Calculated properties

| formula | space group | system | method | remark | result |
|---|---|---|---|---|---|
| LiSnS2 | R-3m | 119Sn Mössbauer spectrum | r²SCAN | - | isomer shift against CaSnO3 or SnO2 (Sn) 2.77 mm/s; quadrupole splitting (Sn) -0.06 mm/s; field gradient Vzz (Sn) 0.76 ×10²¹ V/m²; field gradient's asymmetry (Sn) 0.00 |
| copper vanadium oxide CuVO4 | Imma, orthorhombic | mobile electrons | HSE06+SOC | - | Seebeck coefficient at 600 K (doping 1e+18 per cm³) -799 μV/K; Seebeck coefficient at 600 K (doping 1e+19 per cm³) -601 μV/K; Seebeck coefficient at 600 K (doping 1e+20 per cm³) -402 μV/K; Seebeck coefficient at 600 K (doping 1e+21 per cm³) -201 μV/K |
| lithium aluminum nitride Li3AlN2 | Ia-3, cubic | - | r²SCAN | - | nearest neighbours (Al–N) 1.88 Å; nearest neighbours (Li–N) 2.05 Å |
| intermetallic ZrCoSn | Pnma, orthorhombic | - | r²SCAN | - | quadrupole coupling size (Co) 27.0 MHz; highest NQR line (Co) 5.46 MHz; field gradient Vzz (Sn) 11.2 ×10²¹ V/m²; field gradient's asymmetry (Sn) 0.46 |
| CoZnBa2O2Te2 | P3m1, trigonal | - | r2SCAN+rVV10 | - | energy above hull 59 meV/atom; cohesive energy 4.46 eV/atom; density 5.68 g/cm³; formation energy with spin-orbit coupling -1.723 eV/atom |
| yttrium aluminum nitride Y3AlN2 | P6_3/mmc, hexagonal | - | r²SCAN | - | interband ε2 (0.5 eV) 14; interband ε2 (0.75 eV) 12; interband ε2 (1 eV) 19; interband ε2 (1.25 eV) 13; interband ε2 (1.5 eV) 14; interband ε2 (2 eV) 9.3 |
| titanium vanadium oxide TiV3O6 | R3m, rhombohedral | - | GGA-PBEsol | - | density of states within about 0.4 eV of the Fermi level 0.397 states/eV per atom |
| rubidium silver iodide RbAgI2 | I-4m2, tetragonal | (100)-oriented surface, 4.5 Å film | GGA-PBEsol | - | calculated smallest direct gap 2.473 eV |
| cobalt ruthenium gallium carbide Co2RuGaC | P4/mmm, tetragonal | - | r²SCAN | - | states at the Fermi level per eV per atom of its element (Co 3d) 0.49; states at the Fermi level per eV per atom of its element (Ru 4d) 0.46; states at the Fermi level per eV per atom of its element (Ga 4s) 0.008; states at the Fermi level per eV per atom of its element (Ga 4p) 0.055; states at the Fermi level per eV per atom of its element (C 2p) 0.087 |
| Pr3NSe3 (100) surface | Pnma, orthorhombic | - | r2SCAN+rVV10 | 4f levels left out | surface semilocal electron affinity 3.70 eV; surface semilocal ionisation energy 4.95 eV |
| alpha-AgMgSb | - | point defect Te(Sb) | r2SCAN with HSE06 band edges | further charges may be stable | transition level above valence band (+1/0) 0.29 eV; transition level below conduction band (+1/0) 0.00 eV |
| Ba6PSe2I3 | C2/m, monoclinic | - | r2SCAN+rVV10 | - | field gradient Vzz (P) 0.80 ×10²¹ V/m²; field gradient's asymmetry (P) 0.08; field gradient Vzz (Se) 1.55 ×10²¹ V/m²; field gradient's asymmetry (Se) 0.04 |
| La4InGe3 | Pmm2 | - | r²SCAN | - | log moment slope with log volume -0.07; hydrostatic bulk modulus 61.8 GPa |
| yttrium manganese nickel phosphide Y2MnNi4P3 | P-4m2, tetragonal | - | optB88-vdW+SOC | - | magnetic moment 0.3 μB per atom |
| Rb2AuTaSe4 | Fddd | - | r2SCAN+rVV10 | - | field gradient Vzz (Rb) 0.94 ×10²¹ V/m²; field gradient's asymmetry (Rb) 0.07; quadrupole coupling size (Rb) 3.04 MHz; highest NQR line (Rb) 1.52 MHz; field gradient Vzz (Ta) 3.41 ×10²¹ V/m² |
| titanium tantalum tin sulfide TiTa2SnS8 | P2/m, monoclinic | on the lattice of TiTa2VS8 | LDA | - | density of states within about 0.4 eV of the Fermi level 0.389 states/eV per atom |
| manganese tin vanadium fluoride MnSnVF6 | P-31c, trigonal | (10-12)-oriented surface, terminated by 2 F, with 2 F and MnV beneath | r2SCAN+U | - | outer atoms move out from slab middle (F) -0.18 Å |
| AuCsBr2Cl | I4/mmm, tetragonal | - | r2SCAN+rVV10 | - | formation energy -1.1 eV per atom |
| intermetallic K2CdPb | Cmcm, orthorhombic | holes | r2SCAN+SOC | The undoped crystal's own electrons and holes change the coefficient by 10 μV/K or more up to 10¹⁸ per cm³ at 300 K, up to 10²⁰ at 600 K and up to 10²⁰ at 900 K, and the second set's often at heavier doping and lower temperature too. Those values, of which some even have their sign reversed, hang on the gap, and on giving electrons and holes the same relaxation time. r2SCAN usually makes a gap too narrow. HSE06 gives these bands a gap of 0.36 eV | Seebeck coefficient at 300 K (doping 1e+18 per cm³) 338 μV/K; Seebeck coefficient at 300 K (doping 1e+19 per cm³) 429 μV/K; Seebeck coefficient at 300 K (doping 1e+20 per cm³) 242 μV/K; Seebeck coefficient at 300 K (doping 1e+21 per cm³) 88 μV/K |
| lanthanum palladium antimonide La2Pd6Sb | C2/m, monoclinic | - | r²SCAN | - | interband ε2 (0.5 eV) 57; interband ε2 (0.75 eV) 37; interband ε2 (1 eV) 27; interband ε2 (1.25 eV) 23; interband ε2 (1.5 eV) 21; interband ε2 (2 eV) 16 |
| lithium phosphide Li3P7 | P2_12_12_1, orthorhombic | - | r²SCAN | - | nearest neighbours (P–P) 2.14 Å; nearest neighbours (Li–P) 2.51 Å |
| VBaOF5 | Pbcm, orthorhombic | - | r2SCAN shifted to the HSE06 gap | - | onset of direct absorption at 1 per μm 5.10 eV; calculated onset above band gap 0.09 eV; onset of direct absorption at 10 per μm 6.36 eV; direct absorption at 589 nm 0.00 per μm; efficiency of an ideal solar cell 0.5 μm thick by direct absorption 0.0 % |
| intermetallic FeBe5 | F-43m, cubic | - | r²SCAN | - | elastic constant (C11) 279 GPa; elastic constant (C12) 51.2 GPa; elastic constant (C44) 136 GPa |
| Y3Al2Sn2 | Immm | - | r²SCAN | - | absorption of a small sphere in water (400 to 700 nm) 14 μm²/μm³; absorption of a small sphere in water (700 to 1350 nm) 5.6 μm²/μm³ |